First-principles data

Crystal; Space group; Case; Theory; Result
LaBiMn2O6; R32; double counting: following, kelvin: 600; PBEsol+DMFT at 600 K; "magnetic ions' share of the states at the poorer edge of the gap by DMFT, taken as 0 if there is no gap or a wide band sets it 0.0 %; mean lasting moment of the Mn atoms by DMFT 3.9 μB"
LiNbO3-type FeScO3; #161; double counting: following, kelvin: 600; PBEsol+DMFT at 600 K; magnetic ions' share of the states at the poorer edge of the gap by DMFT, taken as 0 if there is no gap or a wide band sets it 46 %
Co2GeO4; Fd-3m; double counting: following, kelvin: 600; PBEsol+DMFT at 600 K; magnetic ions' share of the states at the poorer edge of the gap by DMFT, taken as 0 if there is no gap or a wide band sets it 0.0 %
TiTaCo4Al2; R-3m; double counting: fixed, kelvin: 600; PBEsol+DMFT at 600 K with a fixed double counting; magnetic ions' share of the states at the poorer edge of the gap by DMFT, taken as 0 if there is no gap or a wide band sets it 0.0 %
NiTcO3; #148; double counting: following, kelvin: 600; PBEsol+DMFT at 600 K; magnetic ions' share of the states at the poorer edge of the gap by DMFT, taken as 0 if there is no gap or a wide band sets it 53 %
Ni9Al2O12; C2/m; double counting: following, kelvin: 600; PBEsol+DMFT at 600 K; magnetic ions' share of the states at the poorer edge of the gap by DMFT, taken as 0 if there is no gap or a wide band sets it 0.0 %
Fe7Pt2Ga; #65; double counting: fixed, kelvin: 600; PBEsol+DMFT at 600 K with a fixed double counting; "magnetic ions' share of the states at the poorer edge of the gap by DMFT, taken as 0 if there is no gap or a wide band sets it 0.0 %; mean lasting moment of the Fe atoms by DMFT 2.1 μB"
CaVO3; Imma; double counting: following, kelvin: 600; PBEsol+DMFT at 600 K; magnetic ions' share of the states at the poorer edge of the gap by DMFT, taken as 0 if there is no gap or a wide band sets it 0.0 %
NiTiS3; C2/m; double counting: fixed, kelvin: 600; PBEsol+DMFT at 600 K with a fixed double counting; magnetic ions' share of the states at the poorer edge of the gap by DMFT, taken as 0 if there is no gap or a wide band sets it 0.0 %
Ru2MnGe; #225; double counting: fixed, kelvin: 600; PBEsol+DMFT at 600 K with a fixed double counting; magnetic ions' share of the states at the poorer edge of the gap by DMFT, taken as 0 if there is no gap or a wide band sets it 0.0 %
Co6H; #162; double counting: fixed, kelvin: 600; PBEsol+DMFT at 600 K with a fixed double counting; magnetic ions' share of the states at the poorer edge of the gap by DMFT, taken as 0 if there is no gap or a wide band sets it 0.0 %
Heusler Ru2FeSi; -; double counting: fixed, kelvin: 600; PBEsol+DMFT at 600 K with a fixed double counting; magnetic ions' share of the states at the poorer edge of the gap by DMFT, taken as 0 if there is no gap or a wide band sets it 0.0 %
Co2TiIn; #225; double counting: fixed, kelvin: 600; PBEsol+DMFT at 600 K with a fixed double counting; magnetic ions' share of the states at the poorer edge of the gap by DMFT, taken as 0 if there is no gap or a wide band sets it 0.0 %
La2Mn2SiO7; #113; double counting: following, kelvin: 600; PBEsol+DMFT at 600 K; magnetic ions' share of the states at the poorer edge of the gap by DMFT, taken as 0 if there is no gap or a wide band sets it 39 %
Fe4BeB; #124; double counting: fixed, kelvin: 1200; PBEsol+DMFT at 1200 K with a fixed double counting; magnetic ions' share of the states at the poorer edge of the gap by DMFT, taken as 0 if there is no gap or a wide band sets it 0.0 %
VO2(B); C2/m; j: 0.3, double counting: fixed, kelvin: 600; PBEsol+DMFT at 600 K with J = 0.3 eV and a fixed double counting; magnetic ions' share of the states at the poorer edge of the gap by DMFT, taken as 0 if there is no gap or a wide band sets it 0.0 %
V2SbP; #63; double counting: fixed, kelvin: 600; PBEsol+DMFT at 600 K with a fixed double counting; magnetic ions' share of the states at the poorer edge of the gap by DMFT, taken as 0 if there is no gap or a wide band sets it 0.0 %
Ba2YTi3O8; #123; -; PBEsol+DMFT at 600 K; magnetic ions' share of the states at the poorer edge of the gap by DMFT, taken as 0 if there is no gap or a wide band sets it 0.0 %
Mn2VAl; #225; double counting: fixed, kelvin: 600; PBEsol+DMFT at 600 K with a fixed double counting; "magnetic ions' share of the states at the poorer edge of the gap by DMFT, taken as 0 if there is no gap or a wide band sets it 0.0 %; mean lasting moment of the Mn atoms by DMFT 1.5 μB"
Nb2Mo2Fe3; #191; double counting: fixed, kelvin: 600; PBEsol+DMFT at 600 K with a fixed double counting; magnetic ions' share of the states at the poorer edge of the gap by DMFT, taken as 0 if there is no gap or a wide band sets it 0.0 %
ThMn2Si2; #139; -; PBEsol+DMFT at 600 K with a fixed double counting; "magnetic ions' share of the states at the poorer edge of the gap by DMFT, taken as 0 if there is no gap or a wide band sets it 0.0 %; mean lasting moment of the Mn atoms by DMFT 2.6 μB"
YNi3; #166; double counting: fixed, kelvin: 600; PBEsol+DMFT at 600 K with a fixed double counting; magnetic ions' share of the states at the poorer edge of the gap by DMFT, taken as 0 if there is no gap or a wide band sets it 0.0 %
FeO2; #13; double counting: following, kelvin: 600; PBEsol+DMFT at 600 K; magnetic ions' share of the states at the poorer edge of the gap by DMFT, taken as 0 if there is no gap or a wide band sets it 18 %
Li2MnO2; Immm; j: 0.9, double counting: following, kelvin: 600; PBEsol+DMFT at 600 K with J = 0.9 eV; magnetic ions' share of the states at the poorer edge of the gap by DMFT, taken as 0 if there is no gap or a wide band sets it 25 %
NeV2S4; #12; double counting: fixed, kelvin: 600; PBEsol+DMFT at 600 K with a fixed double counting; magnetic ions' share of the states at the poorer edge of the gap by DMFT, taken as 0 if there is no gap or a wide band sets it 0.0 %
Ti4FeGe3; #140; double counting: fixed, kelvin: 600; PBEsol+DMFT at 600 K with a fixed double counting; magnetic ions' share of the states at the poorer edge of the gap by DMFT, taken as 0 if there is no gap or a wide band sets it 0.0 %
MgNi2; #194; double counting: fixed, kelvin: 600; PBEsol+DMFT at 600 K with a fixed double counting; magnetic ions' share of the states at the poorer edge of the gap by DMFT, taken as 0 if there is no gap or a wide band sets it 0.0 %
SrGdMnO4; #107; double counting: following, kelvin: 600; PBEsol+DMFT at 600 K; magnetic ions' share of the states at the poorer edge of the gap by DMFT, taken as 0 if there is no gap or a wide band sets it 60 %
Sr2MgMn2Bi2O2; #139; u: 5.7, double counting: following, kelvin: 600; PBEsol+DMFT at 600 K with U = 5.7 eV; magnetic ions' share of the states at the poorer edge of the gap by DMFT, taken as 0 if there is no gap or a wide band sets it 19 %
LuMgCo4; #216; double counting: fixed, kelvin: 600; PBEsol+DMFT at 600 K with a fixed double counting; magnetic ions' share of the states at the poorer edge of the gap by DMFT, taken as 0 if there is no gap or a wide band sets it 0.0 %
BaCrCl4; #140; double counting: following, kelvin: 600; PBEsol+DMFT at 600 K; "magnetic ions' share of the states at the poorer edge of the gap by DMFT, taken as 0 if there is no gap or a wide band sets it 76 %; mean lasting moment of the Cr atoms by DMFT 4.0 μB"
ScMnP; #189; double counting: fixed, kelvin: 600; PBEsol+DMFT at 600 K with a fixed double counting; magnetic ions' share of the states at the poorer edge of the gap by DMFT, taken as 0 if there is no gap or a wide band sets it 0.0 %